Calculated properties

Crystal & Symmetry & Method & Remark & Bulk/shear modulus ratio & v$_{l}$ [km/s] & S-wave velocity V$_{S}$ [km/s] & Average sound velocity [km/s] & Debye temperature T$_{D}$ [K] & κ$_{ph}$,min [W/(m K)] \\
\hline
NdCrB4 & Pbam & r²SCAN & metallic, and in good metals electrons carry most of the heat & 1.01 & 8.40 & 5.48 & 6.01 & 816 & 2.2 \\
trigonal ordered Hf$_{0.5}$Zr$_{1.5}$CSe & #156 & r²SCAN & metallic, and in good metals electrons carry most of the heat & 1.43 & 6.22 & 3.74 & 4.14 & 485 & 1.2 \\
Ti4V3Mn5 & Amm2 & r²SCAN & metallic, and in good metals electrons carry most of the heat & 1.51 & 5.86 & 3.48 & 3.85 & 474 & 1.2 \\
wolframite-type MnReO$_{4}$ & #13 & r2SCAN+U & - & 2.16 & 5.31 & 2.84 & 3.17 & 420 & 1.2 \\